Computed values

r²SCAN+rVV10 shifted to the HSE06 gap predicts that C9H12ClN3O4 in P-1 has a RI (long-wavelength limit) of 1.83, a high-frequency relative permittivity of 3.35, a real part of the complex refractive index at 589 nm of 1.92, a birefringence Δn at long wavelengths of 0.500, a 589 nm birefringence of 0.647 and a reciprocal dispersive power of 10.

r²SCAN+U shifted to the HSE06 gap predicts that MnFeTi(PO4)3 in R3c has a RI (long-wavelength limit) of 1.81, a high-frequency relative permittivity of 3.27, a real part of the complex refractive index at 589 nm of 1.86, a birefringence Δn at long wavelengths of 0.021, a 589 nm birefringence of 0.019 and a reciprocal dispersive power of 21.

r²SCAN shifted to the HSE06 gap gives K2CdSn in Cmcm a RI (long-wavelength limit) of 3.43, a high-frequency relative permittivity of 11.8, a real part of the complex refractive index at 589 nm of 4.16, a birefringence Δn at long wavelengths of 0.842, a 589 nm birefringence of 2.642 and a photon energy at which the direct absorption coefficient reaches 1 μm⁻¹ of 0.63 eV.

r²SCAN shifted to the HSE06 gap predicts that Ra2LaBiO6 in R-3 has a RI (long-wavelength limit) of 2.05, a high-frequency relative permittivity of 4.19, a real part of the complex refractive index at 589 nm of 2.10, a birefringence Δn at long wavelengths of 0.012, a 589 nm birefringence of 0.013 and a reciprocal dispersive power of 25.